{"formula": "tetragonal Cs₂AgMgF₆", "sg": "P4/mmm", "xc": "DFT-r2SCAN", "NN Mg–F separation [Å]": 1.99, "NN Ag–F separation [Å]": 2.11, "NN Cs–F separation [Å]": 2.99}
{"formula": "monoclinic Mg₂Cu₂Ge", "sg": "C2/c", "xc": "DFT-r2SCAN", "NN Cu–Ge separation [Å]": 2.47, "NN Mg–Cu separation [Å]": 2.71}